Calculated properties

lutetium lithium gallium sulfide LuLi₂GaS₄ (space group #82) by DFT-PBEsol => unit cell volume (16 atoms) 349.0 Å³, volume per atom 21.81 Å³
Pb₅Se₃Te₂ (space group #12) by PET-OMAD-S (machine-learned potential) => unit cell volume 607.4 Å³, number of formula units Z 2, volume per atom 30.37 Å³
C₂HgN₂Se₂ (space group #12) by HSE06+D3 => unit cell volume 323.4 Å³, number of formula units Z 2
NaTaSi₂N₄ (space group #194) by DFT (r2SCAN) => unit cell volume (16 atoms) 168.2 Å³
Fr₂TaOF₅ (space group #8) by r2SCAN+rVV10 => unit cell volume 353.7 Å³, number of atoms in the cell 18
Ni2In-type SrH₂ by WC => unit cell volume 79.34 Å³, number of formula units Z 2
Mo (space group Im-3m) by r2SCAN0 => unit cell volume (2 atoms) 30.80 Å³
SrIn3Bi3 (space group P21/m) by r2SCAN+rVV10 => unit cell volume 437.5 Å³, number of formula units Z 2